Simulation summary

| compound | symmetry | method | result |
|---|---|---|---|
| Zr2As | Pnma | DFT-r2SCAN | σ_abs/V for a small spherical nanoparticle in water at λ = 400–700 nm 15 μm²/μm³; σ_abs/V for a small spherical nanoparticle in water at λ = 700–1350 nm 4.9 μm²/μm³ |
| Cs2O9V4 | I-42d | r²SCAN+U | energy above the convex hull 0.0 meV atom⁻¹; ρ_calc 4.06 g/cm³ |
| In5RhY3 | P-62m | DFT-r2SCAN | σ_abs/V for a small spherical nanoparticle in water at λ = 400–700 nm 13 μm²/μm³; σ_abs/V for a small spherical nanoparticle in water at λ = 700–1350 nm 5.5 μm²/μm³ |
| Ti4Mn3Al | P4/mmm | DFT-r2SCAN | rigidity modulus 66 GPa |